compound; symmetry; theory; plasma frequency [eV]; rms Fermi velocity [×10⁵ m/s]; resistivity times mean free path [×10⁻¹⁶ Ω m²]; lowest plasma frequency [eV]; highest plasma frequency [eV]; resistivity times mean free path along best axis [×10⁻¹⁶ Ω m²]
ScHfB4; Immm, no. 71; r2SCAN meta-GGA; 5.33; 7.62; 13.5; 5.08; 5.51; 12.9